Simulation summary

compound	symmetry	method	remark	result
Zn4Hg2TeSSe4	C2	DFT-r2SCAN	-	cell volume V (24 atoms) 603.9 Å³
U3Si	I4/mcm	MACE-MPA-0 (machine-learned potential)	-	cell volume 302.9 Å³; number of atoms in the cell 16; volume per atom 18.93 Å³
SrRuO3	Pnma	MACE-MPA-0 (machine-learned potential)	-	volume of the conventional unit cell (Z = 4) 250.9 Å³; volume per atom 12.54 Å³
KNaBa2Br6	R3	DFT-PBEsol	-	conventional cell volume (hexagonal axes, 30 atoms) 1150 Å³
Ir2RuW	Cmcm	DFT-r2SCAN	-	unit cell volume 228.4 Å³; number of atoms in the cell 16
MnTiSr2O6	P4/mmm	PET-OMat-S (machine-learned potential)	not the ground state	unit-cell volume (Z = 1) 119.6 Å³
Hf4Co4Si7	I4/mmm	DFT-PBE	-	conventional cell volume (Z = 4) 833.5 Å³
PdSi	P63/mmc	DFT (LDA)	-	unit-cell volume 60.55 Å³; number of atoms in the cell 4
SrPdZnGa2	I-4m2	PET-OMat-S (machine-learned potential)	-	volume of the unit cell 208.5 Å³; number of formula units Z 2
Au3B7O13Cl	F-43c	DFT-r2SCAN	-	conventional cell volume (192 atoms) 1903 Å³
CeN	Fm-3m	PET-OMat-S (machine-learned potential)	-	unit cell volume (Z = 4) 128.7 Å³; volume per atom 16.09 Å³
Bi2Ni2Ac	P4/nmm	DFT-r2SCAN	-	unit-cell volume 229.8 Å³; number of formula units Z 2
ZnBr2	I41/acd	DFT-HSE06	it relaxed far from the starting structure	unit-cell volume (Z = 32) 3429 Å³; volume per atom 35.72 Å³
LaScIn2N4	Cmmm	r2SCAN+D3(BJ)-ATM+SOC	-	unit cell volume (Z = 2) 218.7 Å³; volume per atom 13.67 Å³
SnCsI2Cl	P4/mmm	PET-OMAD-S (machine-learned potential)	-	conventional cell volume (5 atoms) 206.9 Å³
Al3CuNiPt	P4mm	DFT-PBEsol	-	cell volume (Z = 1) 78.01 Å³